Calculated properties

compound	space group	method	result
NdRh3Si2	P6/mmm	r2SCAN meta-GGA	ρλ product along the least favorable axis 38.4 ×10⁻¹⁶ Ω m²
Mg6Ni5Rh	Cmmm	r2SCAN meta-GGA	ρλ product along the least favorable axis 17.0 ×10⁻¹⁶ Ω m²; transport spin polarisation 4 %
Hf3TiP4	P3m1	r2SCAN meta-GGA	ρλ product along the least favorable axis 45.5 ×10⁻¹⁶ Ω m²
YScZr2Sb2	I4mm	r2SCAN meta-GGA	ρλ product along the least favorable axis 26.0 ×10⁻¹⁶ Ω m²; transport spin polarisation 21 %
Sr2Au2Bi	P4/mbm	r²SCAN+rVV10	ρλ product along the least favorable axis 18.8 ×10⁻¹⁶ Ω m²
La3Mg3IrPt2	P-62m	r2SCAN meta-GGA	ρλ product along the least favorable axis 25.2 ×10⁻¹⁶ Ω m²
Sc6NiAl2	P-62m	r2SCAN meta-GGA	ρλ product along the least favorable axis 49.2 ×10⁻¹⁶ Ω m²; transport spin polarisation 11 %
Hf2MoAl	P4/mmm	r2SCAN meta-GGA	ρλ product along the least favorable axis 21.8 ×10⁻¹⁶ Ω m²
Ta11Nb	Cmmm	r2SCAN meta-GGA	ρλ product along the least favorable axis 5.75 ×10⁻¹⁶ Ω m²
TlBa4Bi3O12	C2/m	r2SCAN meta-GGA	ρλ product along the least favorable axis 150 ×10⁻¹⁶ Ω m²
Fe3IrPt2	P4/mmm	r2SCAN meta-GGA	ρλ product along the least favorable axis 17.8 ×10⁻¹⁶ Ω m²
Cu6Au12Ge	R-3	r2SCAN meta-GGA	ρλ product along the least favorable axis 17.8 ×10⁻¹⁶ Ω m²
Ni2AsP	P2_1/c	r2SCAN meta-GGA	ρλ product along the least favorable axis 27.2 ×10⁻¹⁶ Ω m²
Ni3Sb	Pmmn	r2SCAN meta-GGA	ρλ product along the least favorable axis 12.0 ×10⁻¹⁶ Ω m²